niobium(110) in contact with Al-terminated γ-LiAlO2-structured lithium aluminate (101); r2SCAN+rVV10 with HSE06 band edges; n-type Schottky barrier 2.70 eV
gallium nitride channel with an a-Ga0.6Hf0.4O1.24N0.31 dielectric; r2SCAN with hybrid band edges (remark: a learned potential made the glass; this method failed a lab check: barrier for electrons); band offset CBM(Ga0.6Hf0.4O1.24N0.31) − CBM(GaN) 0.932 eV
orthorhombic Pd3S(111)/cubic cadmium sulfide (100) stack; r2SCAN+rVV10 with HSE06 band edges (remark: this method failed a lab check: a barrier's change between two metals on one substrate); n-type Schottky barrier 0.48 eV; p-type Schottky barrier 1.63 eV
Sc5Sn3/3C-SiC(110) Schottky junction; r2SCAN with HSE06 band edges (remark: this method failed its lab check); n-type Schottky barrier 0.39 eV; p-type Schottky barrier 1.83 eV